DFT results

When sodium lanthanum bismuth telluride (Na2LaBiTe4) (space group P2/m) is calculated with r²SCAN, the static εr is 33.0.
When SrPdCuSbAs (space group P4/nmm) is calculated with r²SCAN, the Fermi-level DOS projected onto Sr 4d orbitals (per eV per Sr atom) is 0.16, the Fermi-level DOS projected onto Pd 4d orbitals (per eV per Pd atom) is 0.23, the Fermi-level DOS projected onto Cu 3d orbitals (per eV per Cu atom) is 0.12, the Fermi-level DOS projected onto Sb 5s orbitals (per eV per Sb atom) is 0.017, the Fermi-level DOS projected onto Sb 5p orbitals (per eV per Sb atom) is 0.41 and the Fermi-level DOS projected onto As 4s orbitals (per eV per As atom) is 0.026.